When Ba2RuInO6 (#225) (+1.5% equibiaxial strain in (111)) is calculated with DFT-HSE06 (remark: not the ground state), the a-axis length is 8.241 Å, the crystal density is 6.965 g/cc, the ⟨d_NN⟩ is 2.159 Å, the smallest first-neighbour distance of indium is 2.166 Å, the largest In–ligand distance in the first coordination shell is 2.166 Å and the strain perpendicular to the (111) plane is -1.063 %.
Experiment gives NbC (Fm-3m) a = 4.461 Å (γ, fcc (rock-salt)). When rock-salt NbC (#225) is calculated with revPBE, the a-axis length is 4.499 Å.
When monoclinic B2S3 (P21/c) is calculated with HSE06+D3, the a-axis length is 3.906 Å, the lattice constant b is 10.663 Å, the c-axis length is 18.527 Å and the crystallographic angle β is 97.92 °.
When Hf2ZrIn3 (Cmmm) is calculated with DFT-r2SCAN, the a-axis length is 4.406 Å, the lattice constant b is 13.23 Å, the c-axis length is 4.436 Å, the crystal density is 10.18 g/cc and the ⟨d_NN⟩ is 3.108 Å.